We ran HSE06 hybrid DFT on C$_{18}$H$_{20}$CuN$_{4}$O$_{6}$ (#2) and found that its largest absolute integrated magnetization in any Cu atomic sphere is 0.72 μB.

We ran HSE06 hybrid DFT on Cs$_{2}$VTeSe$_{2}$ (#12) and found that its largest absolute integrated magnetization in any V atomic sphere is 0.81 μB.

We ran HSE06 hybrid DFT on KMoCl5 (C2/c) and found that its largest absolute integrated magnetization in any Mo atomic sphere is 1.35 μB.

We ran HSE06 hybrid DFT on Ba2YNi3O7 (Pmmm) and found that its largest absolute integrated magnetization in any Ni atomic sphere is 1.55 μB and its largest absolute integrated magnetization in any O atomic sphere is 0.11 μB.

We ran HSE06 hybrid DFT on Zn$_{2}$Fe$_{3}$CrO$_{8}$ (#166) and found that its largest absolute integrated magnetization in any Fe atomic sphere is 4.05 μB, its largest absolute integrated magnetization in any Cr atomic sphere is 2.47 μB and its largest absolute integrated magnetization in any O atomic sphere is 0.30 μB.

When RbK2MoO4 (Fmm2) is calculated with HSE06 hybrid DFT, the largest absolute integrated magnetization in any Mo atomic sphere is 0.39 μB.

We ran HSE06 hybrid DFT on FeCl2F2 (Cmmm) and found that its largest absolute integrated magnetization in any Fe atomic sphere is 4.03 μB, its largest absolute integrated magnetization in any Cl atomic sphere is 0.23 μB and its largest absolute integrated magnetization in any F atomic sphere is 0.19 μB.

We ran HSE06 hybrid DFT on Mg$_{2}$CrI$_{6}$ (#12) and found that its largest absolute integrated magnetization in any Cr atomic sphere is 3.73 μB.

We ran HSE06 hybrid DFT on MnVF4 (Cmmm) and found that its largest absolute integrated magnetization in any Mn atomic sphere is 4.28 μB and its largest absolute integrated magnetization in any V atomic sphere is 2.29 μB.

When ZnMnFe4O8 (F-43m) is calculated with HSE06 hybrid DFT, the largest absolute integrated magnetization in any Fe atomic sphere is 4.04 μB, the largest absolute integrated magnetization in any Mn atomic sphere is 3.95 μB and the largest absolute integrated magnetization in any O atomic sphere is 0.29 μB.

When Fe$_{2}$CrO$_{5}$ (#63) is calculated with HSE06 hybrid DFT, the largest absolute integrated magnetization in any Fe atomic sphere is 3.94 μB, the largest absolute integrated magnetization in any Cr atomic sphere is 1.64 μB and the largest absolute integrated magnetization in any O atomic sphere is 0.19 μB.

We ran HSE06 hybrid DFT on Ni2FePaO6 (R3) and found that its largest absolute integrated magnetization in any Fe atomic sphere is 4.04 μB, its largest absolute integrated magnetization in any Ni atomic sphere is 1.69 μB and its largest absolute integrated magnetization in any O atomic sphere is 0.11 μB.

When Ni5V(PO4)6 (R3) is calculated with HSE06 hybrid DFT, the largest absolute integrated magnetization in any Ni atomic sphere is 1.85 μB and the largest absolute integrated magnetization in any O atomic sphere is 0.33 μB.

We ran HSE06 hybrid DFT on La2CoPdO6 (P21/c) and found that its largest absolute integrated magnetization in any Co atomic sphere is 2.54 μB.

When BaFe$_{2}$O(BO$_{3}$)$_{2}$ (#155) is calculated with HSE06 hybrid DFT, the largest absolute integrated magnetization in any Fe atomic sphere is 3.72 μB.

When Na7Fe3O8 (P-1) is calculated with HSE06 hybrid DFT, the largest absolute integrated magnetization in any Fe atomic sphere is 3.71 μB and the largest absolute integrated magnetization in any O atomic sphere is 0.23 μB.

We ran HSE06 hybrid DFT on ZnCoO$_{3}$ (#15) and found that its largest absolute integrated magnetization in any Co atomic sphere is 0.88 μB.

When Sr$_{3}$Pd$_{16}$O$_{32}$ (#2) is calculated with HSE06 hybrid DFT, the largest absolute integrated magnetization in any Pd atomic sphere is 0.43 μB and the largest absolute integrated magnetization in any O atomic sphere is 0.11 μB.

We ran HSE06 hybrid DFT on KNaN (#12) and found that its largest absolute integrated magnetization in any N atomic sphere is 0.20 μB.

When Bi2MnTiO6 (R3) is calculated with HSE06 hybrid DFT, the largest absolute integrated magnetization in any Mn atomic sphere is 4.15 μB.

We ran HSE06 hybrid DFT on AgPtCl$_{2}$F$_{4}$ (#12) and found that its largest absolute integrated magnetization in any Ag atomic sphere is 0.48 μB and its largest absolute integrated magnetization in any Cl atomic sphere is 0.14 μB.

When Ag3Ni3PdO8 (C2/m) is calculated with HSE06 hybrid DFT, the largest absolute integrated magnetization in any Ni atomic sphere is 0.97 μB and the largest absolute integrated magnetization in any O atomic sphere is 0.13 μB.

When Co$_{2}$Cr$_{3}$O$_{12}$ (#60) is calculated with HSE06 hybrid DFT, the largest absolute integrated magnetization in any Co atomic sphere is 3.03 μB and the largest absolute integrated magnetization in any O atomic sphere is 0.17 μB.

We ran HSE06 hybrid DFT on Fr$_{2}$NbCl$_{6}$ (#225) and found that its largest absolute integrated magnetization in any Nb atomic sphere is 0.65 μB.